Hf3N2O3 (Cm), Hf interstitial by HSE06 => trap level Et − Ev (+/0) 3.40 eV, trap depth Ec − Et (+/0) 1.15 eV, trap level Et − Ev (0/−) 3.97 eV, trap depth Ec − Et (0/−) 0.58 eV, trap level Et − Ev (−/2−) 4.06 eV, trap depth Ec − Et (−/2−) 0.49 eV
orthorhombic LaS2, H in an interstitial position by r2SCAN with HSE06 band edges => trap level Et − Ev (+/0) 1.29 eV, trap depth Ec − Et (+/0) 0.02 eV
CaLaAgTe3 (P21/m), Ca on La's site by r2SCAN+rVV10 with HSE06 band edges => trap level Et − Ev (0/−) 0.03 eV, trap depth Ec − Et (0/−) 1.22 eV
diamond-cubic Ge (Fd-3m), B on Ge's site by DD-RSH-CAM => trap level Et − Ev (0/−) 0.01 eV, trap depth Ec − Et (0/−) 0.68 eV; vs experimental value: Ge (Fd-3m): defect level above the valence band = 0.0104 eV (for B, 300 K, acceptor), defect level above the valence band = 0.01 eV (for B, acceptor ionization energy)
Ca6HfO8 (Fm-3m), Hf-on-Ca antisite by r2SCAN with HSE06 band edges => trap level Et − Ev (2+/+) 5.03 eV, trap depth Ec − Et (2+/+) 0.82 eV, trap level Et − Ev (+/0) 5.38 eV, trap depth Ec − Et (+/0) 0.47 eV, trap level Et − Ev (0/−) 5.64 eV
monoclinic HfO2 (P21/c), C on O's site next to a vacancy of O by r²SCAN => trap level Et − Ev (4+/0) 1.69 eV, trap level Et − Ev (0/−) 3.73 eV, trap level Et − Ev (−/2−) 4.08 eV
DyLi3Sb2 (P-3m1), Dy vacancy by r2SCAN with HSE06 band edges (remark: further charges may be stable; 4f levels left out) => trap level Et − Ev (0/−) 0.01 eV, trap depth Ec − Et (0/−) 0.12 eV, trap level Et − Ev (−/2−) 0.02 eV, trap depth Ec − Et (−/2−) 0.10 eV, trap level Et − Ev (2−/3−) 0.04 eV, trap depth Ec − Et (2−/3−) 0.08 eV
Ba2GaInO5 (Imma), O vacancy, site 8g at 0.25 0.01 0.25 by r2SCAN with HSE06 band edges (remark: further charges may be stable) => trap level Et − Ev (2+/+) 1.94 eV, trap depth Ec − Et (2+/+) 0.96 eV, trap level Et − Ev (+/0) 2.20 eV, trap depth Ec − Et (+/0) 0.71 eV